DFT results

Q: What does HSE06+SOC give for mobile electrons in scandium(III) sulfide [#15]?
A: The Seebeck coefficient (1e+18 cm⁻³ doping, 600 K) is -580 uV/K, the Seebeck coefficient (1e+19 cm⁻³ doping, 600 K) is -386 uV/K, the Seebeck coefficient (1e+20 cm⁻³ doping, 600 K) is -215 uV/K and the Seebeck coefficient (1e+21 cm⁻³ doping, 600 K) is -76 uV/K.

Task: estimate the r²SCAN+SOC result for free holes in Ag2GeS2Se [#36] (remark: The undoped crystal's own electrons and holes change the coefficient by 10 μV/K or more up to 10¹⁹ per cm³ at 900 K, and the second set's often at heavier doping and lower temperature too. Those values hang on the gap, and on giving electrons and holes the same relaxation time. r2SCAN usually makes a gap too narrow. HSE06 gives these bands a gap of 1.45 eV).
Answer: Seebeck coefficient (1e+18 cm⁻³ doping, 600 K) 674 uV/K, Seebeck coefficient (1e+19 cm⁻³ doping, 600 K) 479 uV/K, Seebeck coefficient (1e+20 cm⁻³ doping, 600 K) 286 uV/K and Seebeck coefficient (1e+21 cm⁻³ doping, 600 K) 122 uV/K